Computed values

r2SCAN run on rhombohedral GaPt3Mg2 [R-3m] finished: plasma energy ħω_p = 4.13 eV, rms Fermi velocity ⟨v_F²⟩^(1/2) = 6.80 ×10⁵ m/s, bulk resistivity × electron mean free path = 20.0 ×10⁻¹⁶ Ω m², ħω_p,min = 3.43 eV, ωp,max = 5.27 eV, electrical resistivity times electron mean free path (ρ·λ) for transport along the best axis = 12.7 ×10⁻¹⁶ Ω m²
r2SCAN run on orthorhombic Pd2Y2Ge3 [Cmcm] finished: plasma energy ħω_p = 2.65 eV, rms Fermi velocity ⟨v_F²⟩^(1/2) = 3.51 ×10⁵ m/s, bulk resistivity × electron mean free path = 27.9 ×10⁻¹⁶ Ω m², ħω_p,min = 2.10 eV, ωp,max = 3.48 eV, electrical resistivity times electron mean free path (ρ·λ) for transport along the best axis = 18.0 ×10⁻¹⁶ Ω m²
r²SCAN+rVV10 run on monoclinic PbBa4TeBr2 [P2/m] finished: plasma energy ħω_p = 0.83 eV, rms Fermi velocity ⟨v_F²⟩^(1/2) = 2.33 ×10⁵ m/s, bulk resistivity × electron mean free path = 183 ×10⁻¹⁶ Ω m², ħω_p,min = 0.69 eV, ωp,max = 1.01 eV, electrical resistivity times electron mean free path (ρ·λ) for transport along the best axis = 116 ×10⁻¹⁶ Ω m²
r2SCAN run on CaAu4InGa2 [R-3m] finished: plasma energy ħω_p = 5.89 eV, rms Fermi velocity ⟨v_F²⟩^(1/2) = 8.81 ×10⁵ m/s, bulk resistivity × electron mean free path = 13.3 ×10⁻¹⁶ Ω m², ħω_p,min = 3.71 eV, ωp,max = 6.72 eV, electrical resistivity times electron mean free path (ρ·λ) for transport along the best axis = 10.8 ×10⁻¹⁶ Ω m²
r2SCAN run on η-Cu3Ti3O finished: plasma energy ħω_p = 2.63 eV, rms Fermi velocity ⟨v_F²⟩^(1/2) = 2.32 ×10⁵ m/s, bulk resistivity × electron mean free path = 17.9 ×10⁻¹⁶ Ω m², current spin polarization = 8 %
r2SCAN run on orthorhombic AuAgHf4N2 [Amm2] finished: plasma energy ħω_p = 3.24 eV, rms Fermi velocity ⟨v_F²⟩^(1/2) = 4.81 ×10⁵ m/s, bulk resistivity × electron mean free path = 24.0 ×10⁻¹⁶ Ω m², ħω_p,min = 2.51 eV, ωp,max = 3.83 eV, electrical resistivity times electron mean free path (ρ·λ) for transport along the best axis = 18.3 ×10⁻¹⁶ Ω m²
r2SCAN run on rhombohedral Pa3Sc3LiS8 [R-3m] finished: plasma energy ħω_p = 2.91 eV, rms Fermi velocity ⟨v_F²⟩^(1/2) = 5.14 ×10⁵ m/s, bulk resistivity × electron mean free path = 32.1 ×10⁻¹⁶ Ω m², ħω_p,min = 2.67 eV, ωp,max = 3.03 eV, electrical resistivity times electron mean free path (ρ·λ) for transport along the best axis = 30.6 ×10⁻¹⁶ Ω m²
r2SCAN run on hexagonal chromium(III) phosphide [P63/mmc] finished: plasma energy ħω_p = 2.79 eV, rms Fermi velocity ⟨v_F²⟩^(1/2) = 3.12 ×10⁵ m/s, bulk resistivity × electron mean free path = 23.8 ×10⁻¹⁶ Ω m², ħω_p,min = 2.22 eV, ωp,max = 3.68 eV, electrical resistivity times electron mean free path (ρ·λ) for transport along the best axis = 12.3 ×10⁻¹⁶ Ω m²
r2SCAN run on tetragonal ZnCo5Mg2B2 [P4/mbm] finished: plasma energy ħω_p = 2.25 eV, rms Fermi velocity ⟨v_F²⟩^(1/2) = 2.29 ×10⁵ m/s, bulk resistivity × electron mean free path = 26.1 ×10⁻¹⁶ Ω m², ħω_p,min = 1.98 eV, ωp,max = 2.70 eV, electrical resistivity times electron mean free path (ρ·λ) for transport along the best axis = 18.7 ×10⁻¹⁶ Ω m²
r2SCAN run on Ti2VMo [Fm-3m] finished: plasma energy ħω_p = 5.22 eV, rms Fermi velocity ⟨v_F²⟩^(1/2) = 4.19 ×10⁵ m/s, bulk resistivity × electron mean free path = 8.35 ×10⁻¹⁶ Ω m², current spin polarization = 20 %
r2SCAN run on ThFe2SiC [Cmcm] finished: plasma energy ħω_p = 1.06 eV, rms Fermi velocity ⟨v_F²⟩^(1/2) = 2.30 ×10⁵ m/s, bulk resistivity × electron mean free path = 108 ×10⁻¹⁶ Ω m², ħω_p,min = 0.87 eV, ωp,max = 1.24 eV, electrical resistivity times electron mean free path (ρ·λ) for transport along the best axis = 84.5 ×10⁻¹⁶ Ω m²
r2SCAN run on monoclinic Ni3Co2 [C2/m] finished: plasma energy ħω_p = 5.70 eV, rms Fermi velocity ⟨v_F²⟩^(1/2) = 3.74 ×10⁵ m/s, bulk resistivity × electron mean free path = 8.54 ×10⁻¹⁶ Ω m², ħω_p,min = 4.85 eV, ωp,max = 6.75 eV, electrical resistivity times electron mean free path (ρ·λ) for transport along the best axis = 5.54 ×10⁻¹⁶ Ω m²
r2SCAN run on tetragonal In3MgY4 [I4/mmm] finished: plasma energy ħω_p = 2.92 eV, rms Fermi velocity ⟨v_F²⟩^(1/2) = 4.08 ×10⁵ m/s, bulk resistivity × electron mean free path = 25.2 ×10⁻¹⁶ Ω m², ħω_p,min = 2.67 eV, ωp,max = 3.03 eV, electrical resistivity times electron mean free path (ρ·λ) for transport along the best axis = 23.5 ×10⁻¹⁶ Ω m²
r2SCAN run on monoclinic Al2Mg4La3 [C2/m] finished: plasma energy ħω_p = 2.59 eV, rms Fermi velocity ⟨v_F²⟩^(1/2) = 3.15 ×10⁵ m/s, bulk resistivity × electron mean free path = 25.2 ×10⁻¹⁶ Ω m², ħω_p,min = 2.14 eV, ωp,max = 2.88 eV, electrical resistivity times electron mean free path (ρ·λ) for transport along the best axis = 21.2 ×10⁻¹⁶ Ω m²
r2SCAN run on monoclinic Sn3Ta4Sc2C3 [C2/c] finished: plasma energy ħω_p = 3.55 eV, rms Fermi velocity ⟨v_F²⟩^(1/2) = 4.31 ×10⁵ m/s, bulk resistivity × electron mean free path = 18.6 ×10⁻¹⁶ Ω m², ħω_p,min = 2.23 eV, ωp,max = 4.07 eV, electrical resistivity times electron mean free path (ρ·λ) for transport along the best axis = 14.9 ×10⁻¹⁶ Ω m²
r2SCAN run on orthorhombic AuAgLaSr [Amm2] finished: plasma energy ħω_p = 3.70 eV, rms Fermi velocity ⟨v_F²⟩^(1/2) = 4.56 ×10⁵ m/s, bulk resistivity × electron mean free path = 17.3 ×10⁻¹⁶ Ω m², ħω_p,min = 2.80 eV, ωp,max = 4.44 eV, electrical resistivity times electron mean free path (ρ·λ) for transport along the best axis = 12.2 ×10⁻¹⁶ Ω m²
r2SCAN run on cubic PtIrCa6Sr2 [Fm-3m] finished: plasma energy ħω_p = 3.28 eV, rms Fermi velocity ⟨v_F²⟩^(1/2) = 4.75 ×10⁵ m/s, bulk resistivity × electron mean free path = 22.7 ×10⁻¹⁶ Ω m²
r2SCAN run on monoclinic Mg3LaGe2 [C2/m] finished: plasma energy ħω_p = 2.86 eV, rms Fermi velocity ⟨v_F²⟩^(1/2) = 4.20 ×10⁵ m/s, bulk resistivity × electron mean free path = 27.8 ×10⁻¹⁶ Ω m², ħω_p,min = 2.43 eV, ωp,max = 3.29 eV, electrical resistivity times electron mean free path (ρ·λ) for transport along the best axis = 21.6 ×10⁻¹⁶ Ω m²
r2SCAN run on monoclinic Ni8CoFe2 [C2/m] finished: plasma energy ħω_p = 5.75 eV, rms Fermi velocity ⟨v_F²⟩^(1/2) = 4.10 ×10⁵ m/s, bulk resistivity × electron mean free path = 9.59 ×10⁻¹⁶ Ω m², ħω_p,min = 5.58 eV, ωp,max = 5.86 eV, electrical resistivity times electron mean free path (ρ·λ) for transport along the best axis = 8.54 ×10⁻¹⁶ Ω m²
r2SCAN run on hexagonal Ga3Y10Si3 [P-62m] finished: plasma energy ħω_p = 1.33 eV, rms Fermi velocity ⟨v_F²⟩^(1/2) = 1.96 ×10⁵ m/s, bulk resistivity × electron mean free path = 59.5 ×10⁻¹⁶ Ω m², ħω_p,min = 0.94 eV, ωp,max = 1.49 eV, electrical resistivity times electron mean free path (ρ·λ) for transport along the best axis = 47.1 ×10⁻¹⁶ Ω m²
r2SCAN run on orthorhombic Ga4ZnAu [P222] finished: plasma energy ħω_p = 5.50 eV, rms Fermi velocity ⟨v_F²⟩^(1/2) = 8.16 ×10⁵ m/s, bulk resistivity × electron mean free path = 14.2 ×10⁻¹⁶ Ω m², ħω_p,min = 5.23 eV, ωp,max = 5.83 eV, electrical resistivity times electron mean free path (ρ·λ) for transport along the best axis = 12.9 ×10⁻¹⁶ Ω m²
r2SCAN run on orthorhombic Zn2IrSc3 [Cmmm] finished: plasma energy ħω_p = 3.98 eV, rms Fermi velocity ⟨v_F²⟩^(1/2) = 4.29 ×10⁵ m/s, bulk resistivity × electron mean free path = 13.9 ×10⁻¹⁶ Ω m², ħω_p,min = 3.37 eV, ωp,max = 4.38 eV, electrical resistivity times electron mean free path (ρ·λ) for transport along the best axis = 11.5 ×10⁻¹⁶ Ω m²
r2SCAN run on Cu3Au2Zn3 [Pmmm] finished: plasma energy ħω_p = 8.56 eV, rms Fermi velocity ⟨v_F²⟩^(1/2) = 11.9 ×10⁵ m/s, bulk resistivity × electron mean free path = 8.25 ×10⁻¹⁶ Ω m², ħω_p,min = 8.40 eV, ωp,max = 8.73 eV, electrical resistivity times electron mean free path (ρ·λ) for transport along the best axis = 8.11 ×10⁻¹⁶ Ω m²
r²SCAN+rVV10 run on K2Pd2NpSe4 [C2/m] finished: plasma energy ħω_p = 1.68 eV, rms Fermi velocity ⟨v_F²⟩^(1/2) = 2.21 ×10⁵ m/s, bulk resistivity × electron mean free path = 40.9 ×10⁻¹⁶ Ω m², ħω_p,min = 0.51 eV, ωp,max = 2.68 eV, electrical resistivity times electron mean free path (ρ·λ) for transport along the best axis = 16.5 ×10⁻¹⁶ Ω m²
r2SCAN run on orthorhombic PtAsS [Pca21] finished: plasma energy ħω_p = 2.98 eV, rms Fermi velocity ⟨v_F²⟩^(1/2) = 3.78 ×10⁵ m/s, bulk resistivity × electron mean free path = 23.2 ×10⁻¹⁶ Ω m², ħω_p,min = 2.37 eV, ωp,max = 3.69 eV, electrical resistivity times electron mean free path (ρ·λ) for transport along the best axis = 17.5 ×10⁻¹⁶ Ω m²
r2SCAN run on Sc5Mg2Ni2Cu [P4/mbm] finished: plasma energy ħω_p = 2.71 eV, rms Fermi velocity ⟨v_F²⟩^(1/2) = 2.98 ×10⁵ m/s, bulk resistivity × electron mean free path = 22.2 ×10⁻¹⁶ Ω m², ħω_p,min = 2.22 eV, ωp,max = 3.49 eV, electrical resistivity times electron mean free path (ρ·λ) for transport along the best axis = 16.3 ×10⁻¹⁶ Ω m²
r2SCAN run on Ti2Rh3Al [P-3m1] finished: plasma energy ħω_p = 2.41 eV, rms Fermi velocity ⟨v_F²⟩^(1/2) = 2.00 ×10⁵ m/s, bulk resistivity × electron mean free path = 18.7 ×10⁻¹⁶ Ω m², ħω_p,min = 2.38 eV, ωp,max = 2.45 eV, electrical resistivity times electron mean free path (ρ·λ) for transport along the best axis = 17.7 ×10⁻¹⁶ Ω m²
r2SCAN run on tetragonal Al9Cu2Ca [I41/amd] finished: plasma energy ħω_p = 4.54 eV, rms Fermi velocity ⟨v_F²⟩^(1/2) = 5.83 ×10⁵ m/s, bulk resistivity × electron mean free path = 15.3 ×10⁻¹⁶ Ω m², ħω_p,min = 3.86 eV, ωp,max = 5.65 eV, electrical resistivity times electron mean free path (ρ·λ) for transport along the best axis = 10.4 ×10⁻¹⁶ Ω m²
r2SCAN run on Ca5Ir19P12 [P-62m] finished: plasma energy ħω_p = 1.18 eV, rms Fermi velocity ⟨v_F²⟩^(1/2) = 1.48 ×10⁵ m/s, bulk resistivity × electron mean free path = 60.2 ×10⁻¹⁶ Ω m², ħω_p,min = 0.95 eV, ωp,max = 1.55 eV, electrical resistivity times electron mean free path (ρ·λ) for transport along the best axis = 35.1 ×10⁻¹⁶ Ω m²
r²SCAN+rVV10 run on Y3ZrSb5 [P63/mcm] finished: plasma energy ħω_p = 3.24 eV, rms Fermi velocity ⟨v_F²⟩^(1/2) = 5.06 ×10⁵ m/s, bulk resistivity × electron mean free path = 28.6 ×10⁻¹⁶ Ω m², ħω_p,min = 1.99 eV, ωp,max = 4.85 eV, electrical resistivity times electron mean free path (ρ·λ) for transport along the best axis = 15.9 ×10⁻¹⁶ Ω m²
r2SCAN run on triclinic IrAgO4 [P-1] finished: plasma energy ħω_p = 0.99 eV, rms Fermi velocity ⟨v_F²⟩^(1/2) = 1.38 ×10⁵ m/s, bulk resistivity × electron mean free path = 76.8 ×10⁻¹⁶ Ω m², ħω_p,min = 0.70 eV, ωp,max = 1.22 eV, electrical resistivity times electron mean free path (ρ·λ) for transport along the best axis = 52.0 ×10⁻¹⁶ Ω m²
r2SCAN run on BaIrGa4 [Pmma] finished: plasma energy ħω_p = 3.68 eV, rms Fermi velocity ⟨v_F²⟩^(1/2) = 5.79 ×10⁵ m/s, bulk resistivity × electron mean free path = 22.2 ×10⁻¹⁶ Ω m², ħω_p,min = 2.93 eV, ωp,max = 4.30 eV, electrical resistivity times electron mean free path (ρ·λ) for transport along the best axis = 17.1 ×10⁻¹⁶ Ω m²